formula, symmetry, functional, result
orthorhombic Cr3C2, -, revPBE, unit cell volume 177.2 Å³; number of formula units Z 4
diamond cubic Sn, -, DFT (LDA), unit cell volume 263.8 Å³; number of atoms in the cell 8; volume per atom 32.97 Å³
NaLiNb2O6, "R3, #146", DFT-PBEsol, "unit cell volume (hexagonal axes, 30 atoms) 356.9 Å³"
BVC2, "P63mc, #186", DFT-PBE, unit cell volume (Z = 2) 72.11 Å³